First-principles data

compound  space group  case  functional  result
GaAlF6  R-3  (01-12)-oriented surface, F termination above 2 F  r2SCAN  filled surface states above valence top 2.16 eV; empty surface states below conduction bottom 0.24 eV; tensile surface stress averaged over directions 0.6 N/m
MgZnO2  I-42d  (101)-oriented surface, a half-occupied layer of O termination above Mg, O and Zn  r2SCAN  filled surface states above valence top 0.40 eV; tensile surface stress averaged over directions 0.3 N/m
NaUO3  Pnma  (100) surface, ending in 2 O over NaO  r²SCAN+U  filled surface states above valence top 0.38 eV; tensile surface stress averaged over directions -0.2 N/m
Na2CaP2S6·8H2O  C2/c  (11-1) surface, ending in S over NaPS  r²SCAN+rVV10  filled surface states above valence top 1.46 eV; empty surface states below conduction bottom 1.70 eV; tensile surface stress averaged over directions 0.3 N/m